Q: What does PBEsol + spin-orbit coupling give for NiAs-type PtSn (P6<sub>3</sub>/mmc, No. 194)?
A: The λ<sub>ep</sub> is 0.37, the percentage of the electron-phonon coupling constant λ from the three lowest branches is 53 %, the superconducting critical temperature T<sub>c</sub> is 0.00 K, the superconducting Tc from anisotropic theory is 0.12 K, the electronic specific heat coefficient γ including electron-phonon enhancement is 2.3 mJ/(K² mol of formula units) and the density of states at the Fermi level for both spins is 0.36 per eV per atom.
Measurements on it find a superconducting temperature of 0.37 K (B8_1).